Simulation summary

| crystal | symmetry | theory | remark | result |
|---|---|---|---|---|
| ordered Mg2.5Zn0.5PN | I422, tetragonal | r²SCAN+rVV10 | - | cell volume (20 atoms) 281.2 Å³ |
| fcc Ir | Fm-3m | DFT-PBE | - | cell volume 57.84 Å³; number of atoms in the cell 4 |
| SrSiF6 (strontium fluorosilicate) | Fm-3m, cubic | DFT (LDA) | - | cell volume (32 atoms) 529.6 Å³ |
| C2Hf2SiZr2 | Cmcm, orthorhombic | hybrid DFT (HSE06) | - | cell volume 440.2 Å³; number of atoms in the cell 28 |
| Ge4Si | C2/m | PET-OMat-S (machine-learned potential) | - | cell volume 461.7 Å³; number of atoms in the cell 20 |
| VWC | P31m | DFT-PBEsol | - | cell volume 103.1 Å³; number of atoms in the cell 9; volume per atom 11.46 Å³ |
| FeS (ferrous sulfide) | P4/nmm, tetragonal | PET-OMat-S (machine-learned potential) | not the ground state | cell volume 58.89 Å³; number of formula units Z 2; volume per atom 14.72 Å³ |
| AlZr2 | I4/mcm, tetragonal | hybrid DFT (HSE06) | - | cell volume (Z = 4) 251.7 Å³ |
| InSbO4 (indium antimonate) | I4_1md, tetragonal | hybrid DFT (HSE06) | - | cell volume (24 atoms) 292.6 Å³; volume per atom 12.19 Å³ |
| HfO6SiZn2 | R3, rhombohedral | DFT-PBEsol | - | cell volume (hexagonal axes) 297.6 Å³; number of atoms in the cell 30; volume per atom 9.920 Å³ |
| La3OZr | Pm-3m, cubic | r²SCAN+rVV10 | - | cell volume 130.2 Å³; number of formula units Z 1 |
| Al5Pd2Pt | I4/mmm, tetragonal | PET-OMat-S (machine-learned potential) | - | cell volume (16 atoms) 238.2 Å³ |
| Ge3SiTi2 | Cm, monoclinic | DFT (r2SCAN) | - | cell volume 212.4 Å³; number of formula units Z 2 |
| Fe2P-type GePd2 | - | DFT-PBE | - | cell volume 138.8 Å³; number of atoms in the cell 9; volume per atom 15.42 Å³ |
| B2 MnNi | - | hybrid DFT (HSE06) | - | cell volume (2 atoms) 25.93 Å³; volume per atom 12.97 Å³ |
| h-scandium mononitride | P6_3/mmc, hexagonal | rev-vdW-DF2 | - | cell volume (4 atoms) 53.51 Å³ |